Task: estimate the PBE+rVV10L result for TaN (tantalum mononitride) [P6_3/mmc].
Answer: unit cell volume 42.78 Å³ and number of atoms in the cell 4